* PtGeSe4 [C2/m, monoclinic]: r2SCAN+rVV10 maximum phonon frequency 257 1/cm, highest zone-centre LO frequency 257 1/cm, phonon band center 163 1/cm, Debye temperature Θ_D based on the mean phonon frequency ⟨ω⟩ 313 K, largest phonon band gap 0 1/cm, vibrational zero-point energy 30.4 meV atom⁻¹
* Sc4TiN5 [I4/mmm]: r²SCAN maximum phonon frequency 674 1/cm, phonon band center 387 1/cm, Debye temperature Θ_D based on the mean phonon frequency ⟨ω⟩ 742 K, largest phonon band gap 0 1/cm, vibrational zero-point energy 71.9 meV atom⁻¹, constant-volume specific heat capacity at 298 K 0.624 J/g·K
* CrBe2 [P63/mmc, hexagonal]: r²SCAN maximum phonon frequency 797 1/cm, phonon band center 444 1/cm, Debye temperature Θ_D based on the mean phonon frequency ⟨ω⟩ 852 K, largest phonon band gap 73 1/cm, vibrational zero-point energy 82.6 meV atom⁻¹, constant-volume specific heat capacity at 298 K 0.731 J/g·K
* Cu2Al2TeS3 [C2, monoclinic]: r²SCAN maximum phonon frequency 468 1/cm, highest zone-centre LO frequency 468 1/cm, phonon band center 223 1/cm, Debye temperature Θ_D based on the mean phonon frequency ⟨ω⟩ 428 K, largest phonon band gap 47 1/cm, vibrational zero-point energy 41.5 meV atom⁻¹
* Cu2BeSiSe4 [I-42m, tetragonal]: r²SCAN maximum phonon frequency 522 1/cm, highest zone-centre LO frequency 522 1/cm, phonon band center 210 1/cm, Debye temperature Θ_D based on the mean phonon frequency ⟨ω⟩ 402 K, largest phonon band gap 113 1/cm, vibrational zero-point energy 39.0 meV atom⁻¹
* ScSeS [C2/m, monoclinic]: r²SCAN maximum phonon frequency 364 1/cm, highest zone-centre LO frequency 361 1/cm, phonon band center 190 1/cm, Debye temperature Θ_D based on the mean phonon frequency ⟨ω⟩ 365 K, largest phonon band gap 0 1/cm, vibrational zero-point energy 35.4 meV atom⁻¹
* YAg3Ti4O12 [Im-3, cubic]: r²SCAN (remark: may be too low, without LO-TO splitting) maximum phonon frequency 785 1/cm
* TaW [Fd-3m]: r²SCAN maximum phonon frequency 198 1/cm, phonon band center 150 1/cm, Debye temperature Θ_D based on the mean phonon frequency ⟨ω⟩ 287 K, largest phonon band gap 0 1/cm, vibrational zero-point energy 27.8 meV atom⁻¹, constant-volume specific heat capacity at 298 K 0.131 J/g·K
* SrHfWO6 [P-31c]: r²SCAN maximum phonon frequency 796 1/cm, phonon band center 354 1/cm, Debye temperature Θ_D based on the mean phonon frequency ⟨ω⟩ 678 K, largest phonon band gap 65 1/cm, vibrational zero-point energy 65.7 meV atom⁻¹, constant-volume specific heat capacity at 298 K 0.313 J/g·K
* Mg3N2 (magnesium nitride) [P63/mmc, hexagonal]: r²SCAN maximum phonon frequency 731 1/cm, highest zone-centre LO frequency 731 1/cm, phonon band center 383 1/cm, Debye temperature Θ_D based on the mean phonon frequency ⟨ω⟩ 735 K, largest phonon band gap 13 1/cm, vibrational zero-point energy 71.3 meV atom⁻¹
* Ag2InBSe4 [I-4]: r²SCAN maximum phonon frequency 559 1/cm, highest zone-centre LO frequency 543 1/cm, phonon band center 176 1/cm, Debye temperature Θ_D based on the mean phonon frequency ⟨ω⟩ 338 K, largest phonon band gap 266 1/cm, vibrational zero-point energy 32.7 meV atom⁻¹
* CuMnZrS4 [Imma, orthorhombic]: r²SCAN (remark: may be too low, without LO-TO splitting) maximum phonon frequency 377 1/cm